First-principles data

- BaZnCl4 (Pbcn), at 300 K: r²SCAN+rVV10 κL along a in a single 100 nm grain 0.79 W/m·K, lattice thermal conductivity along the b axis within a single 100 nm grain 0.53 W/m·K, c-axis lattice thermal conductivity of a single 100 nm grain 0.49 W/m·K
- La4Ge3S12 (R3c), at 300 K: r2SCAN κL along a in a single 100 nm grain 0.40 W/m·K, lattice thermal conductivity along the b axis within a single 100 nm grain 0.40 W/m·K, c-axis lattice thermal conductivity of a single 100 nm grain 0.75 W/m·K
- Sr3Al2As4 (C2/c), at 300 K: r²SCAN+rVV10 κL along a in a single 100 nm grain 1.4 W/m·K, lattice thermal conductivity along the b axis within a single 100 nm grain 1.6 W/m·K, c-axis lattice thermal conductivity of a single 100 nm grain 1.3 W/m·K
- calcium copper cobalt nitride Ca2CuCoN2 (Pmmm), at 600 K: r2SCAN κL along a in a single 100 nm grain 12 W/m·K, lattice thermal conductivity along the b axis within a single 100 nm grain 7.6 W/m·K, c-axis lattice thermal conductivity of a single 100 nm grain 2.2 W/m·K
- Al2Te2Se (Imm2), at 600 K: r²SCAN+rVV10 κL along a in a single 100 nm grain 3.1 W/m·K, lattice thermal conductivity along the b axis within a single 100 nm grain 2.0 W/m·K, c-axis lattice thermal conductivity of a single 100 nm grain 1.4 W/m·K
- CuNaPO4 (P212121), at 300 K: r2SCAN κL along a in a single 100 nm grain 1.7 W/m·K, lattice thermal conductivity along the b axis within a single 100 nm grain 1.1 W/m·K, c-axis lattice thermal conductivity of a single 100 nm grain 1.6 W/m·K
- BiGeSbO6 (P-31c), at 300 K: r2SCAN κL along a in a single 100 nm grain 5.2 W/m·K, lattice thermal conductivity along the b axis within a single 100 nm grain 5.2 W/m·K, c-axis lattice thermal conductivity of a single 100 nm grain 3.6 W/m·K
- zinc tantalum niobium oxide ZnTaNbO6 (P21212), at 300 K: r2SCAN κL along a in a single 100 nm grain 3.8 W/m·K, lattice thermal conductivity along the b axis within a single 100 nm grain 2.2 W/m·K, c-axis lattice thermal conductivity of a single 100 nm grain 2.5 W/m·K